OsRu₅Ti₆P₆ (space group Amm2) was studied in r2SCAN+rVV10, where its magnetic moment equals 0.00 μB per formula unit.

RuNa₂TeO₆ (space group R3) was studied in r2SCAN meta-GGA, where its net magnetic moment equals 2.0 μB per formula unit.

Within r2SCAN+rVV10, NASICON-type Nb₂P₃O₁₂ (remark: the magnetic order is undecided) is found to have a magnetic moment of 1.00 μB/formula unit.

PdGe₂ (space group Pnnm) was studied in r2SCAN meta-GGA, where its magnetic moment equals 0.00 μB/formula unit.

Within r2SCAN meta-GGA, Y5Ge2O12 (space group C2/m) is found to have a magnetic moment of 1.00 μB/formula unit.

BeK₄N₂ (space group R-3m) was studied in r2SCAN+rVV10, where its magnetic moment equals 0.00 μB per formula unit.

ScZrC (space group P4/nmm) was studied in r2SCAN meta-GGA (remark: the magnetic order is undecided), where its total spin moment equals 0.57 μB per formula unit.

Within r2SCAN+D4, Te₄O₉ (space group R-3) is found to have a magnetic moment of 0.00 μB per formula unit.

ZnBa₂ (space group I4/mmm) was studied in optB86b-vdW, where its net magnetic moment equals 0.00 μB per formula unit.

Within HISS, GaPt₄Fe₃ (space group Pmmm) is found to have a net moment per formula unit of 11.19 μB.

SnRhEr (space group P-62m) was studied in r2SCAN meta-GGA (remark: 4f moments left out), where its net magnetic moment equals 0.00 μB per formula unit.

scandium thiophosphate (ScPS₄) (space group C2/m) was studied in r2SCAN+rVV10, where its magnetic moment per formula unit equals 0.00 μB.